Cu13MnGe3S16 [P-43n] by r2SCAN meta-GGA => net spin moment 0.00 μB/atom
GaFe$_3$ [I4/mmm] by r2SCAN meta-GGA => net spin moment 1.89 μB/atom
Fe$_2$MgGdO$_6$ [P1] by r²SCAN+U => net spin moment 0.30 μB/atom
CdLi$_2$GeTe$_4$ [I$\bar{4}$2m] by HSE06 hybrid DFT => net spin moment 0.00 μB/atom